Simulation summary

r2SCANh gives Cu6Cd6Al5GeS18 [P1, triclinic] a calculated band gap with spin-orbit coupling of 1.52 eV and an energy above competing phases of 49 meV/atom.
r²SCAN gives Y6C2AsS3 [C2/m] an elastic constant (C11) of 201 GPa, an elastic constant (C12) of 38.5 GPa, an elastic constant (C13) of 50.6 GPa, an elastic constant (C22) of 197 GPa, an elastic constant (C23) of 68.6 GPa and an elastic constant (C33) of 180 GPa.
rev-vdW-DF2 predicts that NbAs2Se2 [R-3m] has a volume of 22.4 Å³ per atom.
r2SCAN+rVV10 predicts that ordered HfSSe0.5Te0.5 [P3m1, trigonal] has a density of 6.924 g/cm³, a mean distance to the nearest neighbour of 2.620 Å, a lattice constant a of 3.738 Å, a lattice constant c of 12.44 Å and a mean distance from the Hf site to its first shell of neighbours of 2.587 Å.
r2SCANh gives YScSe2 [R3m, rhombohedral] a volume of 22.2 Å³ per atom.
r2SCAN+U+rVV10 gives KMnBr3 [Pnma, orthorhombic] an elastic constant (C44) of 14.5 GPa, an elastic constant (C55) of 11.5 GPa and an elastic constant (C66) of 19.1 GPa.
MACE-MPA-0 (machine-learned potential) gives Ti2Ta2Ru2Co3Ni3 [P1, triclinic] a volume of 13.4 Å³ per atom.
r²SCAN predicts that Sc2Ag4Cu2B [I4/mmm, tetragonal] has a volume of 16.0 Å³ per atom.
r²SCAN predicts that Sc3TiCo4 [P4/mmm, tetragonal] has a plasma frequency of 4.24 eV, a rms Fermi velocity of 5.34 ×10⁵ m/s, a resistivity times mean free path of 15.4 ×10⁻¹⁶ Ω m², a lowest plasma frequency of 4.10 eV, a highest plasma frequency of 4.31 eV and a resistivity times mean free path along best axis of 14.9 ×10⁻¹⁶ Ω m².
r2SCAN+rVV10 gives C14H14O3 [P-1, triclinic] an energy above hull of 143 meV/atom, a cohesive energy of 5.06 eV/atom and a density of 1.49 g/cm³.
PBEsol predicts that TiRuAl2 [F-43m, cubic] (external pressure of 8 GPa) has a volume of 13.6 Å³ per atom.
r2SCAN+rVV10 predicts that ordered In2.5Ga0.5Bi [Pbam, orthorhombic] has a mean Bader basin volume (In) of 26.3 Å³, a mean Bader basin volume (Ga) of 20.5 Å³ and a mean Bader basin volume (Bi) of 30.6 Å³.
HSE06+BSE gives a sheet of TiP2S6 [R3] (1 layer) a binding energy of the lowest direct exciton of 0.853 eV and an energy of the lowest bright exciton of 1.547 eV.
r2SCAN + SOC gives n-type carriers in CaSb2F12 [P-1, triclinic] a Seebeck coefficient at 900 K (doping 1e+18 per cm³) of -619 μV/K, a Seebeck coefficient at 900 K (doping 1e+19 per cm³) of -422 μV/K, a Seebeck coefficient at 900 K (doping 1e+20 per cm³) of -229 μV/K and a Seebeck coefficient at 900 K (doping 1e+21 per cm³) of -69 μV/K.
r2SCAN+rVV10 predicts that the (110) face of InSn3Sb [C2/m, monoclinic] has a surface energy of 0.74 J/m².
r2SCAN+U predicts that the (001) face of BaMnP2O7 [P2_1/c, monoclinic] (O termination above Ba, from the bulk band edges) has a surface ionization energy of 5.63 eV.
r²SCAN predicts that LuGaO3 [P6_3cm, hexagonal] has a nearest neighbours (Ga–O) of 1.89 Å and a nearest neighbours (Lu–O) of 2.22 Å.
r²SCAN gives Ca2Pt2In3Ge [Cm, monoclinic] a states at the Fermi level per eV per atom of its element (Ca 3d) of 0.28, a states at the Fermi level per eV per atom of its element (Pt 5d) of 0.18, a states at the Fermi level per eV per atom of its element (In 5s) of 0.052, a states at the Fermi level per eV per atom of its element (In 5p) of 0.34, a states at the Fermi level per eV per atom of its element (Ge 4s) of 0.051 and a states at the Fermi level per eV per atom of its element (Ge 4p) of 0.29.
r²SCAN gives BaZnAlF7 [P2_1/c, monoclinic] an energy above hull of 0.0 meV/atom, a cohesive energy of 4.95 eV/atom and a density of 4.76 g/cm³.
HSE06 gives a vacancy–arsenic defect pair (VSi–AsSi) in α-quartz SiO2 [P3_221, trigonal] (remark: As_Si–v_Si(-1) has rearranged away from the named sites; the host may rearrange around As_Si–v_Si(-1)) a transition level above valence band (0/-1) of 3.27 eV and a transition level below conduction band (0/-1) of 4.51 eV.
r2SCAN+rVV10 gives (NH4)2(N2H6)(SO4)2 [P-1, triclinic] a bulk modulus of 28 GPa.
r2SCAN+U and HSE06 predicts that PrMnGeO5 [P-1] has an electronic permittivity of 4.09, an ionic permittivity of 8.55, a refractive index of 2.02, a birefringence of 0.186, a reflectance below the gap of 0.114 and an electronic polarisability of 12.2 Å³ per formula unit.
HSE06 predicts that MgZnMoO4 [Imma, orthorhombic] has an electronic permittivity of 4.50, a refractive index of 2.12, a birefringence of 0.361, a reflectance below the gap of 0.129 and an electronic polarisability of 10.0 Å³ per formula unit.
HSE06 predicts that rock-salt BaO (uniaxial [001] strain of +0.8%) has a calculated band gap of 3.28 eV. When unstrained BaO (Fm-3m) is measured, the band gap is 4.2 eV (single crystal).